r2SCAN+U+rVV10 run on Fr2WOCl5 in I4mm finished: m_e* (DOS) = 7.0 m_0, N_c at room temperature = 4.7e+20 cm⁻³, splitting between the lowest CB and the next like-spin CB = 0.00 eV, valence-band hole effective mass = 8.4 m_0, hole DOS mass m_dh = 5.7 m_0, effective valence band density of states (300 K) = 3.4e+20 cm⁻³
r2SCAN run on CaHfF6 in Cmme finished: m_e* (DOS) = 11 m_0, N_c at room temperature = 9.4e+20 cm⁻³, energy separation to the next conduction band = 0.07 eV, valence-band hole effective mass = 3.4 m_0, hole DOS mass m_dh = 3.7 m_0, effective valence band density of states (300 K) = 1.8e+20 cm⁻³
r2SCAN run on AgMgGaF6 in P-31c finished: m_e* (DOS) = 0.54 m_0, N_c at room temperature = 1e+19 cm⁻³, energy separation to the next conduction band = 1.37 eV, valence-band hole effective mass = 6.1 m_0, hole DOS mass m_dh = 20 m_0, effective valence band density of states (300 K) = 2.3e+21 cm⁻³
r2SCAN run on Mg2GaCrN4 in Pmn21 finished: m_e* (DOS) = 4.4 m_0, N_c at room temperature = 2.3e+20 cm⁻³, splitting between the lowest CB and the next like-spin CB = 0.00 eV, energy of the opposite-spin conduction band minimum above the CBM = 0.91 eV, valence-band hole effective mass = 4.2 m_0, hole DOS mass m_dh = 5.6 m_0
r2SCAN run on Ag2As2O7 in C2/c finished: m_e* (DOS) = 6.7 m_0, N_c at room temperature = 4.4e+20 cm⁻³, splitting between the lowest CB and the next like-spin CB = 0.00 eV, valence-band hole effective mass = 3.5 m_0, hole DOS mass m_dh = 11 m_0, effective valence band density of states (300 K) = 9.2e+20 cm⁻³
r2SCAN+rVV10 run on Cs3Tb2TmS6 in C2/m finished: m_e* (DOS) = 1.2 m_0, N_c at room temperature = 3.1e+19 cm⁻³, energy separation to the next conduction band = 0.59 eV, valence-band hole effective mass = 0.97 m_0, hole DOS mass m_dh = 1.9 m_0, effective valence band density of states (300 K) = 6.5e+19 cm⁻³
r2SCAN run on RbKZnSn in P21/m finished: m_e* (DOS) = 1.1 m_0, N_c at room temperature = 3.1e+19 cm⁻³, energy separation to the next conduction band = 0.57 eV, valence-band hole effective mass = 1.3 m_0, hole DOS mass m_dh = 2.2 m_0, effective valence band density of states (300 K) = 8.3e+19 cm⁻³
r2SCAN run on Ho2Cu(SO4)2(TeO3)2 in P-1 finished: m_e* (DOS) = 19 m_0, N_c at room temperature = 2.1e+21 cm⁻³, splitting between the lowest CB and the next like-spin CB = 2.12 eV, hole DOS mass m_dh = 18 m_0, effective valence band density of states (300 K) = 1.9e+21 cm⁻³, VB1–VB2 splitting in the spin channel of the VBM = 0.30 eV
r2SCAN+U+rVV10 run on Ga2TiF6 in P-3m1 finished: m_e* (DOS) = 15 m_0, N_c at room temperature = 1.5e+21 cm⁻³, energy separation to the next conduction band = 0.00 eV, valence-band hole effective mass = 0.38 m_0, hole DOS mass m_dh = 0.61 m_0, effective valence band density of states (300 K) = 1.2e+19 cm⁻³
r2SCAN run on CsYO2 in P63/mmc finished: m_e* (DOS) = 1.2 m_0, N_c at room temperature = 3.3e+19 cm⁻³, energy separation to the next conduction band = 0.33 eV, valence-band hole effective mass = 1.9 m_0, hole DOS mass m_dh = 2.1 m_0, effective valence band density of states (300 K) = 7.6e+19 cm⁻³
r2SCAN run on Pb2As3O6Br in P21/m finished: m_e* (DOS) = 1.5 m_0, N_c at room temperature = 4.4e+19 cm⁻³, energy separation to the next conduction band = 0.04 eV, valence-band hole effective mass = 3.4 m_0, hole DOS mass m_dh = 5.2 m_0, effective valence band density of states (300 K) = 2.9e+20 cm⁻³
r2SCAN+rVV10 run on C22H26Br2CuN2O4 in P-1 finished: m_e* (DOS) = 8.6 m_0, N_c at room temperature = 6.4e+20 cm⁻³, splitting between the lowest CB and the next like-spin CB = 0.88 eV, energy of the opposite-spin conduction band minimum above the CBM = 0.89 eV, valence-band hole effective mass = 12 m_0, hole DOS mass m_dh = 7.2 m_0
r2SCAN+rVV10 run on Pr2TeS2 in P-3m1 finished: m_e* (DOS) = 0.88 m_0, N_c at room temperature = 2.1e+19 cm⁻³, energy separation to the next conduction band = 1.27 eV, valence-band hole effective mass = 0.60 m_0, hole DOS mass m_dh = 0.55 m_0, effective valence band density of states (300 K) = 1e+19 cm⁻³
r2SCAN run on K2GeF4 in Cmcm finished: m_e* (DOS) = 2.1 m_0, N_c at room temperature = 7.7e+19 cm⁻³, energy separation to the next conduction band = 1.34 eV, valence-band hole effective mass = 1.2 m_0, hole DOS mass m_dh = 2.1 m_0, effective valence band density of states (300 K) = 7.6e+19 cm⁻³
r2SCAN+rVV10 run on C11H19ClN2Pd in P-1 finished: m_e* (DOS) = 5.1 m_0, N_c at room temperature = 2.9e+20 cm⁻³, energy separation to the next conduction band = 0.18 eV, valence-band hole effective mass = 40 m_0, hole DOS mass m_dh = 14 m_0, effective valence band density of states (300 K) = 1.3e+21 cm⁻³
r2SCAN+rVV10 run on C12H16Br2 in P21/c finished: m_e* (DOS) = 2.8 m_0, N_c at room temperature = 1.1e+20 cm⁻³, energy separation to the next conduction band = 0.22 eV, valence-band hole effective mass = 2.7 m_0, hole DOS mass m_dh = 4.6 m_0, effective valence band density of states (300 K) = 2.5e+20 cm⁻³